Computed values

formula & space group & method & result \\
\hline
SbPO4 & Pnma & r2SCAN+SOC & valence-band spin splitting Δ$_v$ 0.00 meV; spin-splitting coefficient α$_{VB}$ 0.00 eV Å; spin-orbit-induced spin splitting in the conduction band 0.00 meV; coefficient α of the linear-in-k spin splitting in the conduction band 0.00 eV Å \\
HgZnS2 & Pmn21 & r2SCAN+SOC & valence-band spin splitting Δ$_v$ 0.00 meV; spin-splitting coefficient α$_{VB}$ 0.17 eV Å; spin-orbit-induced spin splitting in the conduction band 0.00 meV \\
C30H28B2N2O4 & P-1 & r2SCAN+SOC & valence-band spin splitting Δ$_v$ 0.00 meV; spin-splitting coefficient α$_{VB}$ 0.00 eV Å; spin-orbit-induced spin splitting in the conduction band 0.00 meV; coefficient α of the linear-in-k spin splitting in the conduction band 0.00 eV Å \\
monoclinic C$_7$H$_4$BrN$_3$O$_2$ & P2$_1$/c, #14 & r2SCAN+SOC & valence-band spin splitting Δ$_v$ 0.00 meV; spin-splitting coefficient α$_{VB}$ 0.00 eV Å; spin-orbit-induced spin splitting in the conduction band 0.00 meV; coefficient α of the linear-in-k spin splitting in the conduction band 0.00 eV Å \\
monoclinic Sr$_4$PI$_5$ & C2/m, #12 & r2SCAN+SOC & valence-band spin splitting Δ$_v$ 0.00 meV; spin-splitting coefficient α$_{VB}$ 0.00 eV Å; spin-orbit-induced spin splitting in the conduction band 0.00 meV; coefficient α of the linear-in-k spin splitting in the conduction band 0.00 eV Å \\
triclinic TlAlSi$_3$O$_8$ & P$\bar{1}$, #2 & r2SCAN+SOC & valence-band spin splitting Δ$_v$ 0.00 meV; spin-splitting coefficient α$_{VB}$ 0.00 eV Å; spin-orbit-induced spin splitting in the conduction band 0.00 meV; coefficient α of the linear-in-k spin splitting in the conduction band 0.00 eV Å \\
rhombohedral Au$_3$AsS$_3$ & R3c, #161 & r2SCAN+SOC & valence-band spin splitting Δ$_v$ 8 meV; spin-splitting coefficient α$_{VB}$ 0.17 eV Å; spin-orbit-induced spin splitting in the conduction band 0.00 meV \\
orthorhombic Rb$_2$NaAlAs$_2$ & Ibam, #72 & r2SCAN+SOC & valence-band spin splitting Δ$_v$ 0.00 meV; spin-splitting coefficient α$_{VB}$ 0.00 eV Å; spin-orbit-induced spin splitting in the conduction band 0.00 meV; coefficient α of the linear-in-k spin splitting in the conduction band 0.00 eV Å \\
monoclinic Na$_3$Cd$_2$AuO$_6$ & C2/m, #12 & r2SCAN+SOC & valence-band spin splitting Δ$_v$ 0.00 meV; spin-splitting coefficient α$_{VB}$ 0.00 eV Å; spin-orbit-induced spin splitting in the conduction band 0.00 meV; coefficient α of the linear-in-k spin splitting in the conduction band 0.00 eV Å \\
rhombohedral K$_3$AuSe$_2$ & R$\bar{3}$c, #167 & r2SCAN+SOC & valence-band spin splitting Δ$_v$ 0.00 meV; spin-splitting coefficient α$_{VB}$ 0.00 eV Å; spin-orbit-induced spin splitting in the conduction band 0.00 meV; coefficient α of the linear-in-k spin splitting in the conduction band 0.00 eV Å \\
monoclinic TaNbCo$_2$Sn$_2$ & Pm, #6 & r2SCAN+SOC & valence-band spin splitting Δ$_v$ 0.00 meV; spin-splitting coefficient α$_{VB}$ 0.09 eV Å; spin-orbit-induced spin splitting in the conduction band 0.00 meV \\
BaSrCdSbP & Cmc21 & r2SCAN+SOC & valence-band spin splitting Δ$_v$ 0.00 meV; spin-splitting coefficient α$_{VB}$ 0.21 eV Å; spin-orbit-induced spin splitting in the conduction band 0.00 meV; coefficient α of the linear-in-k spin splitting in the conduction band 0.18 eV Å \\
monoclinic Rb$_2$Li$_2$ThO$_4$ & C2/m, #12 & r2SCAN+SOC & valence-band spin splitting Δ$_v$ 0.00 meV; spin-splitting coefficient α$_{VB}$ 0.00 eV Å; spin-orbit-induced spin splitting in the conduction band 0.00 meV; coefficient α of the linear-in-k spin splitting in the conduction band 0.00 eV Å \\
triclinic Rb$_2$Zn(H$_2$P$_2$O$_7$)$_2$·2H$_2$O & P$\bar{1}$, #2 & r2SCAN+SOC & valence-band spin splitting Δ$_v$ 0.00 meV; spin-splitting coefficient α$_{VB}$ 0.00 eV Å; spin-orbit-induced spin splitting in the conduction band 0.00 meV; coefficient α of the linear-in-k spin splitting in the conduction band 0.00 eV Å \\
trigonal La$_2$TeO$_6$ & P321, #150 & r2SCAN+SOC & valence-band spin splitting Δ$_v$ 6 meV; spin-splitting coefficient α$_{VB}$ 0.09 eV Å; spin-orbit-induced spin splitting in the conduction band 0.00 meV \\
tetragonal Rb$_2$AsCl$_5$ & I4mm, #107 & r2SCAN+SOC & valence-band spin splitting Δ$_v$ 0.00 meV; spin-orbit-induced spin splitting in the conduction band 0.00 meV; coefficient α of the linear-in-k spin splitting in the conduction band 0.09 eV Å \\
C10H12Ag2N2O6S8 & P21/c & r2SCAN+SOC & valence-band spin splitting Δ$_v$ 0.00 meV; spin-splitting coefficient α$_{VB}$ 0.00 eV Å; spin-orbit-induced spin splitting in the conduction band 0.00 meV; coefficient α of the linear-in-k spin splitting in the conduction band 0.00 eV Å \\
monoclinic Ba$_2$LaTaO$_6$ & C2/m, #12 & r2SCAN+SOC & valence-band spin splitting Δ$_v$ 0.00 meV; spin-splitting coefficient α$_{VB}$ 0.00 eV Å; spin-orbit-induced spin splitting in the conduction band 0.00 meV; coefficient α of the linear-in-k spin splitting in the conduction band 0.00 eV Å \\
cubic CaPtZn$_4$ & F$\bar{4}$3m, #216 & r2SCAN+SOC & valence-band spin splitting Δ$_v$ 19 meV; spin-orbit-induced spin splitting in the conduction band 0.00 meV; coefficient α of the linear-in-k spin splitting in the conduction band 0.15 eV Å \\
CuP4S3Br & Cmce & r2SCAN+SOC & valence-band spin splitting Δ$_v$ 0.00 meV; spin-splitting coefficient α$_{VB}$ 0.00 eV Å; spin-orbit-induced spin splitting in the conduction band 0.00 meV; coefficient α of the linear-in-k spin splitting in the conduction band 0.00 eV Å \\
monoclinic C$_8$H$_{18}$N$_4$O$_3$ & C2/c, #15 & r2SCAN+SOC & valence-band spin splitting Δ$_v$ 0.00 meV; spin-splitting coefficient α$_{VB}$ 0.00 eV Å; spin-orbit-induced spin splitting in the conduction band 0.00 meV; coefficient α of the linear-in-k spin splitting in the conduction band 0.00 eV Å \\
Ag2TeSeS2 & Cmc21, orthorhombic & r2SCAN+SOC & valence-band spin splitting Δ$_v$ 42 meV; spin-orbit-induced spin splitting in the conduction band 17 meV \\
orthorhombic SrLa$_2$TiN$_4$ & Cmcm, #63 & r2SCAN+SOC & valence-band spin splitting Δ$_v$ 0.00 meV; spin-splitting coefficient α$_{VB}$ 0.00 eV Å; spin-orbit-induced spin splitting in the conduction band 0.00 meV; coefficient α of the linear-in-k spin splitting in the conduction band 0.00 eV Å \\
triclinic C$_{14}$H$_{13}$Cl$_2$NO$_2$S & P$\bar{1}$, #2 & r2SCAN+SOC & valence-band spin splitting Δ$_v$ 0.00 meV; spin-splitting coefficient α$_{VB}$ 0.00 eV Å; spin-orbit-induced spin splitting in the conduction band 0.00 meV; coefficient α of the linear-in-k spin splitting in the conduction band 0.00 eV Å \\
orthorhombic Zr$_2$Sb$_2$S$_7$ & Imm2, #44 & r2SCAN+SOC & valence-band spin splitting Δ$_v$ 5 meV; spin-splitting coefficient α$_{VB}$ 0.24 eV Å; spin-orbit-induced spin splitting in the conduction band 0.00 meV; coefficient α of the linear-in-k spin splitting in the conduction band 0.08 eV Å \\
triclinic C$_{22}$H$_{28}$Br$_2$N$_4$O$_2$PtS$_2$ & P$\bar{1}$, #2 & r2SCAN+SOC & valence-band spin splitting Δ$_v$ 0.00 meV; spin-splitting coefficient α$_{VB}$ 0.00 eV Å; spin-orbit-induced spin splitting in the conduction band 0.00 meV; coefficient α of the linear-in-k spin splitting in the conduction band 0.00 eV Å \\
tetragonal ZnNi(CN)$_4$ & P4$_2$/mcm, #132 & r2SCAN+SOC & valence-band spin splitting Δ$_v$ 0.00 meV; spin-splitting coefficient α$_{VB}$ 0.00 eV Å; spin-orbit-induced spin splitting in the conduction band 0.00 meV; coefficient α of the linear-in-k spin splitting in the conduction band 0.00 eV Å \\
monoclinic BaTiS$_3$ & P2$_1$/m, #11 & r2SCAN+SOC & valence-band spin splitting Δ$_v$ 0.00 meV; spin-splitting coefficient α$_{VB}$ 0.00 eV Å; spin-orbit-induced spin splitting in the conduction band 0.00 meV; coefficient α of the linear-in-k spin splitting in the conduction band 0.00 eV Å \\
tetragonal Na$_3$LiTi$_2$F$_{12}$ & P$\bar{4}$2$_1$c, #114 & r2SCAN+SOC & valence-band spin splitting Δ$_v$ 10 meV; spin-orbit-induced spin splitting in the conduction band 0.00 meV \\
monoclinic BiTiO$_3$Cl & C2/m, #12 & r2SCAN+SOC & valence-band spin splitting Δ$_v$ 0.00 meV; spin-splitting coefficient α$_{VB}$ 0.00 eV Å; spin-orbit-induced spin splitting in the conduction band 0.00 meV; coefficient α of the linear-in-k spin splitting in the conduction band 0.00 eV Å \\
rhombohedral LiPb$_2$GaBr$_6$ & R3, #146 & r2SCAN+SOC & valence-band spin splitting Δ$_v$ 14 meV; spin-splitting coefficient α$_{VB}$ 0.11 eV Å; spin-orbit-induced spin splitting in the conduction band 180 meV; coefficient α of the linear-in-k spin splitting in the conduction band 1.1 eV Å \\
spinel CdGa$_2$O$_4$ & Fd$\bar{3}$m, #227 & r2SCAN+SOC & valence-band spin splitting Δ$_v$ 0.00 meV; spin-splitting coefficient α$_{VB}$ 0.00 eV Å; spin-orbit-induced spin splitting in the conduction band 0.00 meV; coefficient α of the linear-in-k spin splitting in the conduction band 0.00 eV Å \\